Cu(111) on top of In₆S₇(001) by r²SCAN+rVV10 → minimum interfacial distance 2.19 Å, interface dipole potential step ΔV -0.112 eV
Bi₂Ru₂O₇(111) on top of LaOF(101) by r²SCAN+rVV10 → minimum interfacial distance 2.17 Å, interface dipole potential step ΔV 0.77 eV
P63/mmc Re(0001) on P-1 Mg2V2O7(001) by r²SCAN+rVV10 → minimum interfacial distance 2.06 Å, interface dipole potential step ΔV 0.560 eV
Pm-3n V3Sn(100) on P42/mnm MgTa2O6(101) by r²SCAN+rVV10 → minimum interfacial distance 1.89 Å, interface dipole potential step ΔV -0.31 eV
Y₃Ge₅(011) on top of AlGaAs₂(001) [zincblende (100)] by r²SCAN+rVV10 → minimum interfacial distance 2.63 Å, interface dipole potential step ΔV -1.78 eV
W₂C(010) on top of BeO(10-10) by r²SCAN+rVV10 → minimum interfacial distance 1.93 Å, interface dipole potential step ΔV 0.66 eV
Hf(0001) on top of CaF₂(111) by r²SCAN+rVV10 → minimum interfacial distance 2.29 Å, interface dipole potential step ΔV 2.26 eV
Cmcm LaRh(010) on Pm-3m BaSnO3(100), fit 3 by r²SCAN+rVV10 → minimum interfacial distance 2.58 Å, interface dipole potential step ΔV -0.845 eV
Fm-3m Ag(110) on C2/c GdNbO4(010) by r²SCAN+rVV10 → minimum interfacial distance 2.34 Å, interface dipole potential step ΔV 0.402 eV
ThIr₅(10-10) on top of BaI₂(001) by r²SCAN+rVV10 → minimum interfacial distance 2.74 Å, interface dipole potential step ΔV 0.48 eV
Cr₂AlC(0001) on top of hexagonal CdS(0001)A by r²SCAN+rVV10 → minimum interfacial distance 2.25 Å, interface dipole potential step ΔV 0.46 eV
Y₃Al₅O₁₂(110) on top of InP(110) by r²SCAN+rVV10 → minimum interfacial distance 2.15 Å
Cu(111) on top of Li₃P(0001) by r²SCAN+rVV10 → minimum interfacial distance 2.27 Å, interface dipole potential step ΔV 2.88 eV
Pnma NiSi(001) on I-42d AgAlSe2(110) by r²SCAN+rVV10 → minimum interfacial distance 2.31 Å, interface dipole potential step ΔV -0.470 eV
TmAu(100) on top of AgI(110) by r²SCAN+rVV10 → minimum interfacial distance 2.87 Å, interface dipole potential step ΔV -1.05 eV
Im-3m Nb(111) on P-1 In4Sn3O12(001) by r²SCAN+rVV10 → minimum interfacial distance 2.01 Å, interface dipole potential step ΔV -0.79 eV
P42/mnm V8N(100) on Pm-3m Sr3BiN(110) by r²SCAN+rVV10 → minimum interfacial distance 1.81 Å, interface dipole potential step ΔV 2.70 eV
LiGa(111) on top of WS₂(0001) by r²SCAN+rVV10 → minimum interfacial distance 2.41 Å, interface dipole potential step ΔV -1.37 eV
P4/nmm CuMnAs(100) on Pmn21 Ag3AsS4(010) by r²SCAN+rVV10 → minimum interfacial distance 2.33 Å, interface dipole potential step ΔV -0.880 eV
GaPO₄(10-10) on top of CdAs₂(110) by r²SCAN+rVV10 → minimum interfacial distance 1.88 Å
Zr₅Si₃(0001) on top of MnTe(0001) by r²SCAN+rVV10 → minimum interfacial distance 2.54 Å, interface dipole potential step ΔV -1.74 eV
FeAl₆(001) on top of BaSnO₃(110) by r²SCAN+rVV10 → minimum interfacial distance 1.73 Å, interface dipole potential step ΔV 0.43 eV
InGaSb₂(001) [zincblende (100)] on top of ZnTe(100), coincidence cell 2 by r²SCAN+rVV10 → minimum distance across the interface 2.57 Å
Fm-3m Pt(110) on Fm-3m Mg2Si(111) by r²SCAN+rVV10 → minimum interfacial distance 2.34 Å, interface dipole potential step ΔV 2.32 eV